Simulation summary

Crystal, Symmetry, System, Method, Remark, Net spin moment of the cell [μB], Largest spin moment on one atom [μB]
layered α-AlLiO2, -, "P_O, -0.75% biaxial strain in the (0001) plane (cubic {111}), 1 in 14 substituted", PBEsol, -, 1, 0.308
MoWS2Se2, P-6m2, "Sb_Se, 1 out of 8", LDA, "doubtful: the moment doesn't fit the electron count, so bands are partly filled on this k-mesh", 0.516, 0.109
WMoS3Se, Cm, "Fe substituting for Mo (next to 5 S and 1 Se), 1 in 4", PBEsol, -, 2, 1.962
CrNiO4, Cmcm, "Nb_Cr, 25% Nb-doped", PBEsol, -, 6.999, 1.279
ZrHfN2I2, R3m, "neutral V_Zr, 24-atom supercell", r2SCAN, "doubtful: the moment doesn't fit the electron count, so bands are partly filled on this k-mesh", 1.26, 0.488
palmierite-type Sr3P2O8, -, "neutral V_Sr (6-fold site), 52-atom supercell", LAK, -, 2, 0.128
GeSn3PO7, Pmm2, distant dopant pair, SCAN, -, 2, 0.406
WO3, P4/nmm, "neutral V_W, 32-atom supercell", r2SCAN, -, 4, 2.104
zincblende SnC, -, "B_Sn, 12.5% B-doped", HSEsol, doubtful, 0.408, 0.033
YScAlN3, Pm, "neutral Al vacancy (6-fold site), 24-atom cell", PBE, "doubtful: the moment doesn't fit the electron count, so bands are partly filled on this k-mesh", 2.333, 0.301
Ga2AlN3, P3m1, "Ti substituting for Ga (site 3 of 4), 1 in 16", LDA, "doubtful: the moment doesn't fit the electron count, so bands are partly filled on this k-mesh", 0.875, 0.472
VCuLi2S4, P-42m, "Ti_V, 1 out of 4", PBEsol, doubtful, 0.464, 0.062
rutile GeO2, P42/mnm, "P substituting for O, 1 in 16", PBEsol, -, 0.999, 0.392
InYSc2O6, R3, "neutral Sc_i, 40-atom supercell", r2SCAN, -, 1, 0.146
Ge3Si3N8, P-6, "neutral N vacancy (next to 3 Si), 28-atom cell", PBE, -, 1, 0.199